Formula; Symmetry; Case; Functional; Lattice thermal conductivity within one 100 nm grain (a) [W/(m K)]; Lattice thermal conductivity within one 100 nm grain (b) [W/(m K)]; Lattice thermal conductivity within one 100 nm grain (c) [W/(m K)]
RbAgSe4; P2_12_12_1, no. 19; T = 300 K; r2SCAN+rVV10; 0.46; 0.29; 0.30
Ti3O5; C2/m; at 600 K; r2SCAN+U; 2.9; 5.9; 2.8
Ca2TiSn2O8; C2/m; at 300 K; DFT (r2SCAN); 3.3; 5.5; 4.6
SrAl2Ge2O8; P-3, no. 147; T = 600 K; DFT (r2SCAN); 2.2; 2.2; 1.7